| Compound | Space group | System | experimental value | Method | Remark | Result |
|---|---|---|---|---|---|---|
| Mg5ZnGa4(110) surface | No. 123 | 4.7 Å thick film | - | DFT (PBEsol) | - | electronic density of states near the Fermi level (within about 0.2 eV) 0.373 states/eV per atom |
| Gd2PtAl4Si2 | No. 139 | - | - | MS-B86bl | - | electronic density of states near the Fermi level (within about 0.2 eV) 0.368 states/eV per atom; spin polarization P close to the Fermi level -9.05 %; largest atomic spin magnetic moment 6.897 Bohr magnetons |
| VFeCoGa | No. 216 | (001) in-plane biaxial strain of +1.6% | - | SCAN | doubtful | electronic density of states near the Fermi level (within about 0.2 eV) 0.482 states/eV per atom; average electron speed at the Fermi level 2.160 10⁵ m/s; spin polarization P close to the Fermi level 77.16 %; largest atomic spin magnetic moment 1.021 Bohr magnetons |
| HfAl7 | Fm-3m | - | - | r2SCAN+SOC | - | electronic density of states near the Fermi level (within about 0.2 eV) 0.506 states/eV per atom |
| Sc4Ir3 | No. 166 | uniaxial [11-20] strain of +0.5% | - | vdW-DF2 | - | electronic density of states near the Fermi level (within about 0.2 eV) 0.558 states/eV per atom |
| Rh7Ga | No. 225 | uniaxially strained by +2.4% along [001], zero transverse strain | - | DFT (LDA) | - | electronic density of states near the Fermi level (within about 0.2 eV) 1.125 states/eV per atom |
| NiAu5 | C2/m | (100) surface, 13.1 Å film | - | DFT (r2SCAN) | - | electronic density of states near the Fermi level (within about 0.2 eV) 0.484 states/eV per atom |
| RuIrCu | No. 129 | - | - | DFT (r2SCAN) | - | electronic density of states near the Fermi level (within about 0.2 eV) 0.697 states/eV per atom |
| WNi2 | No. 71 | - | - | vdW-DF-C09 | - | electronic density of states near the Fermi level (within about 0.2 eV) 0.611 states/eV per atom; average electron speed at the Fermi level 4.100 10⁵ m/s |
| iridium monoboride (IrB) | No. 63 | - | - | HSEsol | - | electronic density of states near the Fermi level (within about 0.2 eV) 0.070 states/eV per atom; energy per atom referenced to the P4/nmm structure -35.89 meV atom⁻¹ |
| Y2ZrInN | No. 123 | - | - | TM | - | electronic density of states near the Fermi level (within about 0.2 eV) 0.584 states/eV per atom |
| Ni7Ag | No. 225 | - | - | DFT (PBEsol) | - | electronic density of states near the Fermi level (within about 0.2 eV) 1.518 states/eV per atom; spin polarization P close to the Fermi level -77.20 %; arithmetic mean of the Voigt and Reuss shear moduli 88.71 GPa; aggregate Young's modulus Y (VRH) 233.1 GPa; elastic stiffness coefficient c11 275.6 GPa; elastic stiffness coefficient c12 174.8 GPa |
| HfNi3Si4 | No. 6 | - | - | SOGGA | - | electronic density of states near the Fermi level (within about 0.2 eV) 0.394 states/eV per atom |
| Hg2BrI | No. 101 | - | - | MS-B86bl | - | electronic density of states near the Fermi level (within about 0.2 eV) 0.972 states/eV per atom |
| ScRh4In3 | No. 47 | - | - | DFT (r2SCAN) | - | electronic density of states near the Fermi level (within about 0.2 eV) 0.278 states/eV per atom |
| hcp iron | - | - | Fe (bcc): Young's modulus 205 GPa (polycrystal, random grain orientation); Fe (α bcc, Im-3m): shear modulus 82 GPa | DFT (PBEsol) | - | electronic density of states near the Fermi level (within about 0.2 eV) 1.186 states/eV per atom; average electron speed at the Fermi level 3.676 10⁵ m/s; arithmetic mean of the Voigt and Reuss shear moduli 203.2 GPa; aggregate Young's modulus Y (VRH) 504.5 GPa; elastic stiffness coefficient c11 599.6 GPa; elastic stiffness coefficient c12 196.1 GPa |